We ran r²SCAN+U on YCo3O6 (C2/m) (at 600 K) and found that its median group velocity of heat-carrying phonons along the direction of lowest thermal conductivity is 2.7 km s⁻¹ and its median τ_ph (heat carriers, lowest-κ direction) is 7.8 ps.
We ran HSE06+SOC on the In0.1875Al0.0625Ga0.75N–InGaN (In content 6.25%) heterointerface, coherently strained to (10−10)-oriented GaN (remark: this method failed a lab check: barrier for holes) and found that its valence-band offset (In0.1875Al0.0625Ga0.75N minus In0.0625Ga0.9375N) is 0.0586 eV.
When Mg2Au5Ga (Pbam) is calculated with DFT-r2SCAN, the ΔH_f is -0.4 eV/atom.
We ran GW (G0W0@r²SCAN) on silver metaborate (AgBO2) (C2/m) and found that its calculated E_g^dir is 3.707 eV.